DFT results

compound & space group & functional & mean electron mass [m_e] \\
\hline
Zr$_{3}$N$_{4}$ & Pnma & r²SCAN & 1.60 \\
Zr$_{2}$Ba$_{3}$S$_{7}$ & Cmmm & r2SCAN+rVV10 & 0.30 \\
SrMgO2 & P4/nmm & r²SCAN & 0.56 \\
C$_{7}$H$_{8}$Cl$_{2}$O$_{4}$ & C2 & r2SCAN+rVV10 & 8.70 \\
TlMnScTe3 & Cmcm & r2SCAN+rVV10 & 2.00 \\
Rb2LiMoF6 & Fm-3m & r2SCAN+U & 26.00 \\
brownmillerite FeMnCa$_{2}$O$_{5}$ & - & r2SCAN+U & 0.69 \\
Sr$_{4}$N$_{2}$Te & Cmcm & r2SCAN+rVV10 & 0.40 \\